orthorhombic SrAuGa4 intermetallic in Cmcm by r2SCAN -> calculated band gap including spin-orbit coupling 0.00 eV
tetragonal Fe2ZnGa intermetallic in P4/mmm by r2SCAN -> avg. Bader vol. (Fe) 12.3 Å3, avg. Bader vol. (Zn) 12.6 Å3, avg. Bader vol. (Ga) 13.9 Å3
TaNb5W4 in P4/mmm by r2SCAN (remark: metallic, and in good metals electrons carry most of the heat) -> B/G ratio 3.81, longitudinal elastic wave velocity (v_l) 4.79 km/s, transverse sound velocity 2.11 km/s, Debye-averaged speed of sound 2.38 km/s, Debye temperature θ_D 276 K, minimum lattice thermal conductivity κ_min 0.76 W/(m·K)
tetragonal zirconium vanadium niobium antimonide (ZrVNbSb) in I4/mmm by WC -> electronic density of states near the Fermi level (within about 0.2 eV) 0.863 states/eV per atom
melt-quenched amorphous Si16.6Al12.1La11.7O40.5N19 by r2SCAN+rVV10 (remark: a learned potential made the glass) -> harmonic specific heat at 500 K 0.621 J g⁻¹ K⁻¹, harmonic specific heat at 600 K 0.653 J g⁻¹ K⁻¹
trigonal Ga4B2As3Sb3 in P3m1 by N12 -> lowest ω_opt(Γ) (< 0 if imaginary) 36.89 cm⁻¹
orthorhombic sodium chromium uranium oxide (NaCrU2O8) in Cmmm by r2SCAN+U -> average volume per atom 12.8 A^3/atom
Li16Ta2ON8 in R-3, (0001) surface, ending in 3 Li over 3 N by r2SCAN -> outward displacement of the outermost Li atoms relative to the slab centre -0.07 Å